First-principles data

crystal & space group & system & theory & result \\
\hline
La2 O9 W2 & No. 2 & inner-shell 4f electrons of W atoms, reference: tungsten, in space group 229 & r2SCAN & core-level binding energy referenced to the VBM 32.88 eV; ΔBE 1.48 eV; initial-state BE shift -0.13 eV; final-state contribution to the core-level shift 1.61 eV \\
SrAl2Si2O8 (strontium aluminosilicate) & No. 15 & inner-shell 2p3/2 electrons of Si atoms & HSE06 & core-level binding energy referenced to the VBM 98.39 eV \\
MgCdTe2 & I-42d & Te 3d5/2 core level & HSE06 & core-level binding energy referenced to the VBM 568.55 eV \\
Bi2O2S (bismuth oxysulphide) & No. 58 & inner-shell 2p3/2 electrons of S atoms & HSE06 & core-level binding energy referenced to the VBM 159.05 eV \\
CuNb2O6 & Pbcn & Nb 3d5/2 core level & HSE06 & core-level binding energy referenced to the VBM 202.98 eV \\
Ge4 S1 Se3 & No. 2 & inner-shell 3d electrons of Se atoms, reference: 2H-NbSe2, in space group 194 & r2SCAN & core-level binding energy referenced to the VBM 53.77 eV; ΔBE 0.67 eV; initial-state BE shift 0.42 eV; final-state contribution to the core-level shift 0.24 eV \\
Cd1 Se1 Te4 Zn4 & No. 44 & inner-shell 2p electrons of Zn atoms, reference: zinc, in space group 194 & r2SCAN & core-level binding energy referenced to the VBM 1021.56 eV; ΔBE -0.24 eV; initial-state BE shift -1.17 eV; final-state contribution to the core-level shift 0.93 eV \\
Mg3ZnO4 & Cm & Mg 2p3/2 core level & HSE06 & core-level binding energy referenced to the VBM 46.73 eV \\
Ag2 Se4 Si1 Zn1 & No. 82 & inner-shell 3d electrons of Se atoms, reference: 2H-NbSe2, in space group 194 & r2SCAN & core-level binding energy referenced to the VBM 53.76 eV; ΔBE 0.66 eV; initial-state BE shift -0.04 eV; final-state contribution to the core-level shift 0.70 eV \\
Hg3 Rb2 Te4 & No. 60 & inner-shell 3d5/2 electrons of Te atoms & HSE06 & core-level binding energy referenced to the VBM 568.61 eV \\